tetragonal Ru₂Si₃ (space group P4̄c2, No. 116)
functional: HSE06 with spin–orbit coupling
undoped a-axis Seebeck coefficient at 600 K: 107 μV/K
Seebeck tensor component Scc at 600 K without doping: 734 μV/K
Seebeck tensor component Scc at 900 K without doping: 520 μV/K